With DFT (r2SCAN), we obtain for TaFeSi2 in Immm a DOS(EF) of 0.36 per eV per atom.

Calculations on Mg5PtAu4 in P4/mmm with DFT (r2SCAN) yield a DOS(EF) of 0.27 per eV per atom.

With DFT (r2SCAN), we obtain for ZrTi2As in Cmcm a DOS(EF) of 0.66 per eV per atom.

Calculations on ZrRh5P in P4/mmm with DFT (r2SCAN) yield a DOS(EF) of 0.53 per eV per atom.

With DFT (r2SCAN), we obtain for CeBi2Cu2O4S2 in I4/mmm a DOS(EF) of 0.46 per eV per atom.

Calculations on Pd9In2Bi in P4/mmm with DFT (r2SCAN) yield a DOS(EF) of 0.56 per eV per atom.

Calculations on CaLaIn4 in F-43m with DFT (r2SCAN) yield a DOS(EF) of 0.70 per eV per atom.

With DFT (r2SCAN), we obtain for ScHfGa4 in Immm a DOS(EF) of 0.27 per eV per atom.

With DFT (r2SCAN), we obtain for LaScSi in P4/nmm a DOS(EF) of 0.60 per eV per atom.

With DFT (r2SCAN), we obtain for CaRh3Ga2 in P6/mmm a DOS(EF) of 0.50 per eV per atom.

With DFT (r2SCAN), we obtain for K4IO6 in R-3c a DOS(EF) of 0.52 per eV per atom.

Calculations on BaSrPdO4 in I4mm with DFT (r2SCAN) yield a DOS(EF) of 0.26 per eV per atom.

With DFT (r2SCAN), we obtain for Sc2CoPt in P4/mmm a DOS(EF) of 0.35 per eV per atom.

Calculations on Nb5Mo4Co in P4/mmm with DFT (r2SCAN) yield a DOS(EF) of 0.66 per eV per atom.

With DFT (r2SCAN), we obtain for GdRhZn in Pnma a DOS(EF) of 0.47 per eV per atom.

With DFT (r2SCAN), we obtain for Heusler Li2CaSn a DOS(EF) of 0.021 per eV per atom.

Calculations on YNb2Si2 in I4/mmm with DFT (r2SCAN) yield a DOS(EF) of 0.33 per eV per atom.

Calculations on URhSb in F-43m with DFT (r2SCAN) yield a DOS(EF) of 0.23 per eV per atom.

Calculations on AgZnSb in C2/m with DFT (r2SCAN) yield a DOS(EF) of 0.11 per eV per atom.

Calculations on Nb3Se2S4 in P3m1 with r2SCAN+rVV10 yield a DOS(EF) of 0.39 per eV per atom.

With DFT (r2SCAN), we obtain for La4Ge2As in I-42d a DOS(EF) of 0.87 per eV per atom.

Calculations on InHf2Te4 in P2/m with r2SCAN+rVV10 yield a DOS(EF) of 0.37 per eV per atom.

Calculations on Ti2MoSn in Cmcm with DFT (r2SCAN) yield a DOS(EF) of 0.34 per eV per atom.

With DFT (r2SCAN), we obtain for SrPdAuGe2 in I-4m2 a DOS(EF) of 0.44 per eV per atom.

With DFT (r2SCAN), we obtain for Ba2MgPt4Ge3 in P-4m2 a DOS(EF) of 0.59 per eV per atom.

With DFT (r2SCAN), we obtain for Ca2Ni6BP in R-3m a DOS(EF) of 0.60 per eV per atom.

With DFT (r2SCAN), we obtain for Zr2V4Al3N3 in C2/c a DOS(EF) of 0.51 per eV per atom.

Calculations on La3In2Al4 in C2/m with DFT (r2SCAN) yield a DOS(EF) of 0.50 per eV per atom.

With DFT (r2SCAN), we obtain for Ti2CoNiRh2Al2 in P-4m2 a DOS(EF) of 0.53 per eV per atom.

With DFT (r2SCAN), we obtain for Ca2Co3Ir2B4 in Fmmm a DOS(EF) of 0.50 per eV per atom.

Calculations on La4BiSe2S in Imma with r2SCAN+rVV10 yield a DOS(EF) of 0.51 per eV per atom.

Calculations on NbPt8Al2 in C2/m with DFT (r2SCAN) yield a DOS(EF) of 0.60 per eV per atom.